Computed values

Pm substituting for Sr in Sr3Mg2Cu2As4 (space group No. 164) (1a site at (0, 0, 0)) was studied in r2SCAN with HSE06 band edges, where its zero-phonon line for hole capture in charge state 0 equals 0.66 eV, its d_FC (hole capture, initial charge state 0) equals 0.09 eV, its emission peak energy for radiative hole capture in charge state 0 equals 0.56 eV and its photoluminescence linewidth at 300 K for recombination of a valence-band hole with the defect in charge state 0 equals 0.16 eV.
Within r2SCAN with HSE06 band edges, S substituting for Cl in Pb2NbO2(SeO3)2Cl (space group No. 4) (remark: further charges may be stable) is found to have a zero-phonon line energy E_ZPL for capture of an electron by the defect with charge 0 of 2.09 eV.
Within r2SCAN with HSE06 band edges, a native N interstitial in baddeleyite-type NbON (space group No. 14) (remark: further charges may be stable) is found to have a zero-phonon line energy E_ZPL for capture of an electron by the defect with charge 0 of 1.52 eV, a lattice reorganization energy λ (e⁻ capture, initial q = 0) of 0.59 eV, an average phonon energy for electron capture in charge state 0 of 74 meV, a lower bound on the electron–phonon coupling strength (Huang–Rhys S) for electron capture at defect charge 0 of 8.0, a classical energy barrier to non-radiative electron capture by the defect in charge state 0 of 0.37 eV and a peak emission energy E_em for electron capture at charge 0 (if radiative) of 0.93 eV.
An Y vacancy in LuYO2(O2) (space group No. 8) was studied in r2SCAN with HSE06 band edges (remark: further charges may be stable), where its zero-phonon line energy E_ZPL for capture of an electron by the defect with charge -2 equals 3.43 eV, its lattice reorganization energy λ (e⁻ capture, initial q = -2) equals 1.23 eV, its average phonon energy for electron capture in charge state -2 equals 88 meV, its lower bound on the electron–phonon coupling strength (Huang–Rhys S) for electron capture at defect charge -2 equals 13.9, its classical energy barrier to non-radiative electron capture by the defect in charge state -2 equals 0.99 eV and its peak emission energy E_em for electron capture at charge -2 (if radiative) equals 2.21 eV.
Mg substituting for Nd in Ba2NdSbO6 (space group No. 148) was studied in r2SCAN with HSE06 band edges (remark: further charges may be stable), where its zero-phonon line energy E_ZPL for capture of an electron by the defect with charge 0 equals 4.76 eV, its lattice reorganization energy λ (e⁻ capture, initial q = 0) equals 1.17 eV, its average phonon energy for electron capture in charge state 0 equals 49 meV, its lower bound on the electron–phonon coupling strength (Huang–Rhys S) for electron capture at defect charge 0 equals 23.8, its classical energy barrier to non-radiative electron capture by the defect in charge state 0 equals 2.77 eV and its peak emission energy E_em for electron capture at charge 0 (if radiative) equals 3.59 eV.
Within r2SCAN with HSE06 band edges, a S vacancy in CaAgScS3 (space group No. 11) (atomic position 2e: 0.69, 0.25, 0.96) (remark: further charges may be stable; From another starting structure this defect rearranged the whole cell, so a lower form exists, its energies are upper limits, and its levels may be wrong) is found to have a zero-phonon line energy E_ZPL for capture of an electron by the defect with charge +2 of 1.24 eV, a lattice reorganization energy λ (e⁻ capture, initial q = +2) of 0.99 eV, an average phonon energy for electron capture in charge state +2 of 13 meV, a lower bound on the electron–phonon coupling strength (Huang–Rhys S) for electron capture at defect charge +2 of 78.4 and a classical energy barrier to non-radiative electron capture by the defect in charge state +2 of 0.02 eV.
Within r2SCAN with HSE06 band edges, interstitial Y in YWN3 (space group P21/m) is found to have a zero-phonon line for hole capture in charge state +2 of 1.75 eV, a d_FC (hole capture, initial charge state +2) of 0.22 eV, an emission peak energy for radiative hole capture in charge state +2 of 1.53 eV and a photoluminescence linewidth at 300 K for recombination of a valence-band hole with the defect in charge state +2 of 0.25 eV.
Al vacancy in AgHg2AlS4 (space group I-42m) was studied in r2SCAN with HSE06 band edges (remark: further charges may be stable), where its zero-phonon line for hole capture in charge state +2 equals 0.82 eV and its d_FC (hole capture, initial charge state +2) equals 0.68 eV.
A Zr vacancy in ZnZrNb2O8 (space group No. 3) was studied in r2SCAN with HSE06 band edges (remark: further charges may be stable), where its zero-phonon line energy E_ZPL for capture of an electron by the defect with charge 0 equals 2.84 eV, its lattice reorganization energy λ (e⁻ capture, initial q = 0) equals 1.59 eV, its peak emission energy E_em for electron capture at charge 0 (if radiative) equals 1.25 eV and its PL FWHM (300 K, electron capture, initial charge 0) equals 0.87 eV.
A native Cl interstitial in Na3DyCl6 (space group No. 14) was studied in r2SCAN+rVV10 with HSE06 band edges (remark: further charges may be stable), where its zero-phonon line energy E_ZPL for capture of an electron by the defect with charge 0 equals 5.10 eV, its lattice reorganization energy λ (e⁻ capture, initial q = 0) equals 2.14 eV, its peak emission energy E_em for electron capture at charge 0 (if radiative) equals 2.95 eV and its PL FWHM (300 K, electron capture, initial charge 0) equals 0.81 eV.
A Na vacancy in heidornite (Na2Ca3B5O8(SO4)2(OH)2Cl) was studied in r2SCAN with HSE06 band edges (remark: further charges may be stable), where its zero-phonon line energy E_ZPL for capture of an electron by the defect with charge 0 equals 5.55 eV, its lattice reorganization energy λ (e⁻ capture, initial q = 0) equals 1.58 eV, its average phonon energy for electron capture in charge state 0 equals 123 meV, its classical energy barrier to non-radiative electron capture by the defect in charge state 0 equals 2.50 eV, its peak emission energy E_em for electron capture at charge 0 (if radiative) equals 3.97 eV and its PL FWHM (300 K, electron capture, initial charge 0) equals 1.05 eV.
Within r2SCAN with HSE06 band edges, a native Mg interstitial in MgGaF5 (space group No. 20) (remark: further charges may be stable) is found to have a zero-phonon line for hole capture in charge state +1 of 5.62 eV, a d_FC (hole capture, initial charge state +1) of 2.51 eV, a mean energy of the phonons coupled to hole capture by a centre of charge +1 of 54 meV, a S (Huang–Rhys, lower bound) for h⁺ capture at q = +1 of 46.8, a classical hole capture barrier (q = +1) of 0.96 eV and an emission peak energy for radiative hole capture in charge state +1 of 3.10 eV.
Within r2SCAN with HSE06 band edges, Ga substituting for Ge in trigonal K2GeF6 (remark: further charges may be stable) is found to have a zero-phonon line energy E_ZPL for capture of an electron by the defect with charge 0 of 5.28 eV, a lattice reorganization energy λ (e⁻ capture, initial q = 0) of 2.79 eV, an average phonon energy for electron capture in charge state 0 of 53 meV, a lower bound on the electron–phonon coupling strength (Huang–Rhys S) for electron capture at defect charge 0 of 52.9, a classical energy barrier to non-radiative electron capture by the defect in charge state 0 of 0.56 eV and a peak emission energy E_em for electron capture at charge 0 (if radiative) of 2.50 eV.
Within r2SCAN+rVV10 with HSE06 band edges, Mn substituting for Pd in PdSe2O5 (space group No. 15) is found to have a zero-phonon line energy E_ZPL for capture of an electron by the defect with charge +1 of 1.55 eV.
Within r2SCAN with HSE06 band edges, a Zn vacancy in K3Zn2F7 (space group No. 139) (remark: further charges may be stable) is found to have a zero-phonon line energy E_ZPL for capture of an electron by the defect with charge -1 of 4.35 eV, a lattice reorganization energy λ (e⁻ capture, initial q = -1) of 1.43 eV, an average phonon energy for electron capture in charge state -1 of 60 meV, a lower bound on the electron–phonon coupling strength (Huang–Rhys S) for electron capture at defect charge -1 of 23.7, a classical energy barrier to non-radiative electron capture by the defect in charge state -1 of 1.48 eV and a peak emission energy E_em for electron capture at charge -1 (if radiative) of 2.91 eV.
Within r2SCAN with HSE06 band edges, a Ti vacancy in SrTiO3 (space group No. 74) (remark: further charges may be stable; By its imaginary polar vibration the perfect crystal would distort at 0 K, and these numbers are for the undistorted form) is found to have a zero-phonon line energy E_ZPL for capture of an electron by the defect with charge +1 of 2.29 eV, a lattice reorganization energy λ (e⁻ capture, initial q = +1) of 1.11 eV, an average phonon energy for electron capture in charge state +1 of 95 meV, a lower bound on the electron–phonon coupling strength (Huang–Rhys S) for electron capture at defect charge +1 of 11.7, a classical energy barrier to non-radiative electron capture by the defect in charge state +1 of 0.32 eV and a peak emission energy E_em for electron capture at charge +1 (if radiative) of 1.18 eV.
Ga substituting for Dy in C-type Dy2O3 (8a site at (0, 0, 0)) was studied in r2SCAN with HSE06 band edges, where its zero-phonon line for hole capture in charge state -2 equals 4.11 eV, its d_FC (hole capture, initial charge state -2) equals 1.33 eV, its mean energy of the phonons coupled to hole capture by a centre of charge -2 equals 41 meV, its S (Huang–Rhys, lower bound) for h⁺ capture at q = -2 equals 32.2 and its emission peak energy for radiative hole capture in charge state -2 equals 2.78 eV.
An interstitial Pd atom in C (space group No. 227) was studied in DD-RSH-CAM, where its zero-phonon line for hole capture in charge state -1 equals 4.15 eV, its d_FC (hole capture, initial charge state -1) equals 0.06 eV and its photoluminescence linewidth at 300 K for recombination of a valence-band hole with the defect in charge state -1 equals 0.13 eV.
S on Sb's site in GeSb4S7 (space group P21/m) (site 2e at 0.84 0.25 0.03) was studied in r2SCAN+rVV10 with HSE06 band edges, where its zero-phonon line energy E_ZPL for capture of an electron by the defect with charge +1 equals 0.97 eV and its classical energy barrier to non-radiative electron capture by the defect in charge state +1 equals 0.01 eV.
Within r2SCAN with HSE06 band edges, a native W interstitial in tetragonal CaWO4 (remark: further charges may be stable) is found to have a zero-phonon line energy E_ZPL for capture of an electron by the defect with charge +3 of 3.37 eV, a lattice reorganization energy λ (e⁻ capture, initial q = +3) of 0.97 eV, an average phonon energy for electron capture in charge state +3 of 47 meV, a lower bound on the electron–phonon coupling strength (Huang–Rhys S) for electron capture at defect charge +3 of 20.8 and a peak emission energy E_em for electron capture at charge +3 (if radiative) of 2.40 eV.
Cu substituting for Zn in ZnCN2 (space group No. 122) was studied in DFT-HSE06, where its zero-phonon line energy E_ZPL for capture of an electron by the defect with charge 0 equals 2.67 eV, its lattice reorganization energy λ (e⁻ capture, initial q = 0) equals 0.60 eV, its average phonon energy for electron capture in charge state 0 equals 120 meV, its lower bound on the electron–phonon coupling strength (Huang–Rhys S) for electron capture at defect charge 0 equals 5.0, its classical energy barrier to non-radiative electron capture by the defect in charge state 0 equals 1.79 eV and its peak emission energy E_em for electron capture at charge 0 (if radiative) equals 2.07 eV.
C substituting for N in γ-Sn3N4 was studied in r2SCAN with HSE06 band edges, where its zero-phonon line for hole capture in charge state -1 equals 1.26 eV, its d_FC (hole capture, initial charge state -1) equals 0.33 eV, its mean energy of the phonons coupled to hole capture by a centre of charge -1 equals 45 meV, its S (Huang–Rhys, lower bound) for h⁺ capture at q = -1 equals 7.3, its classical hole capture barrier (q = -1) equals 0.66 eV and its emission peak energy for radiative hole capture in charge state -1 equals 0.93 eV.
A native P interstitial in GaAl2P3 (space group No. 9) was studied in r2SCAN with HSE06 band edges, where its zero-phonon line for hole capture in charge state 0 equals 1.18 eV and its d_FC (hole capture, initial charge state 0) equals 0.95 eV.
Mo substituting for vanadium in brannerite-type ZnV2O6 was studied in r2SCAN with HSE06 band edges (remark: further charges may be stable), where its zero-phonon line for hole capture in charge state 0 equals 3.18 eV, its d_FC (hole capture, initial charge state 0) equals 0.66 eV, its mean energy of the phonons coupled to hole capture by a centre of charge 0 equals 73 meV, its S (Huang–Rhys, lower bound) for h⁺ capture at q = 0 equals 9.0, its classical hole capture barrier (q = 0) equals 2.41 eV and its emission peak energy for radiative hole capture in charge state 0 equals 2.52 eV.
Li substituting for Sr in Sr2O(CN2) (space group No. 166) was studied in r2SCAN with HSE06 band edges (remark: further charges may be stable), where its zero-phonon line energy E_ZPL for capture of an electron by the defect with charge 0 equals 3.99 eV, its lattice reorganization energy λ (e⁻ capture, initial q = 0) equals 0.78 eV, its average phonon energy for electron capture in charge state 0 equals 51 meV, its lower bound on the electron–phonon coupling strength (Huang–Rhys S) for electron capture at defect charge 0 equals 15.3, its classical energy barrier to non-radiative electron capture by the defect in charge state 0 equals 3.33 eV and its peak emission energy E_em for electron capture at charge 0 (if radiative) equals 3.21 eV.
Within r2SCAN with HSE06 band edges, antisite Cl on the O sublattice in DyMoO4Cl (space group No. 12) (8j site at (0.2, 0.31, 0.15)) is found to have a zero-phonon line for hole capture in charge state 0 of 2.41 eV, a d_FC (hole capture, initial charge state 0) of 0.96 eV, a mean energy of the phonons coupled to hole capture by a centre of charge 0 of 69 meV, a S (Huang–Rhys, lower bound) for h⁺ capture at q = 0 of 13.9, a classical hole capture barrier (q = 0) of 0.54 eV and an emission peak energy for radiative hole capture in charge state 0 of 1.45 eV.
A native O interstitial in orthorhombic CaGe2O5 was studied in r2SCAN with HSE06 band edges (remark: further charges may be stable), where its zero-phonon line for hole capture in charge state -1 equals 2.78 eV and its d_FC (hole capture, initial charge state -1) equals 2.14 eV.
An interstitial H atom in In6WO12 (space group No. 148) was studied in r2SCAN with HSE06 band edges (remark: further charges may be stable), where its zero-phonon line for hole capture in charge state 0 equals 3.53 eV, its d_FC (hole capture, initial charge state 0) equals 0.95 eV, its mean energy of the phonons coupled to hole capture by a centre of charge 0 equals 70 meV, its S (Huang–Rhys, lower bound) for h⁺ capture at q = 0 equals 13.6, its classical hole capture barrier (q = 0) equals 1.77 eV and its emission peak energy for radiative hole capture in charge state 0 equals 2.59 eV.
Cr on Y's site in YAuS2 (space group R-3m) was studied in r2SCAN+rVV10 with HSE06 band edges, where its zero-phonon line for hole capture in charge state -1 equals 2.28 eV, its d_FC (hole capture, initial charge state -1) equals 0.54 eV, its mean energy of the phonons coupled to hole capture by a centre of charge -1 equals 21 meV, its S (Huang–Rhys, lower bound) for h⁺ capture at q = -1 equals 25.3, its classical hole capture barrier (q = -1) equals 1.41 eV and its emission peak energy for radiative hole capture in charge state -1 equals 1.74 eV.
Within r2SCAN+rVV10 with HSE06 band edges, a Te vacancy in RhTe6I3 (space group No. 167) (remark: further charges may be stable) is found to have a zero-phonon line energy E_ZPL for capture of an electron by the defect with charge +1 of 0.78 eV, a lattice reorganization energy λ (e⁻ capture, initial q = +1) of 0.17 eV, an average phonon energy for electron capture in charge state +1 of 13 meV, a lower bound on the electron–phonon coupling strength (Huang–Rhys S) for electron capture at defect charge +1 of 13.3, a classical energy barrier to non-radiative electron capture by the defect in charge state +1 of 0.54 eV and a peak emission energy E_em for electron capture at charge +1 (if radiative) of 0.61 eV.
Within r2SCAN+rVV10 with HSE06 band edges, Ni substituting for Ag in K2AgSb (space group No. 63) is found to have a zero-phonon line energy E_ZPL for capture of an electron by the defect with charge +1 of 1.35 eV, a lattice reorganization energy λ (e⁻ capture, initial q = +1) of 0.20 eV, an average phonon energy for electron capture in charge state +1 of 13 meV, a lower bound on the electron–phonon coupling strength (Huang–Rhys S) for electron capture at defect charge +1 of 15.9, a classical energy barrier to non-radiative electron capture by the defect in charge state +1 of 1.65 eV and a peak emission energy E_em for electron capture at charge +1 (if radiative) of 1.15 eV.
Within r2SCAN with HSE06 band edges, O vacancy in TeSO4 (space group Ima2) (site 8c at 0.07 0.64 0.5) (remark: By its imaginary polar vibration the perfect crystal would distort at 0 K, and these numbers are for the undistorted form) is found to have a zero-phonon line energy E_ZPL for capture of an electron by the defect with charge +1 of 2.45 eV, a lattice reorganization energy λ (e⁻ capture, initial q = +1) of 1.35 eV, an average phonon energy for electron capture in charge state +1 of 54 meV, a classical energy barrier to non-radiative electron capture by the defect in charge state +1 of 0.22 eV, a peak emission energy E_em for electron capture at charge +1 (if radiative) of 1.10 eV and a PL FWHM (300 K, electron capture, initial charge +1) of 0.72 eV.